formula  symmetry  method  sizes of spin moments (with spin-orbit coupling, Eu) [μB]  net spin moment (with spin-orbit coupling) [μB per formula unit]
LiSrEuPoO6  No. 7  r2SCAN  5.94  5.97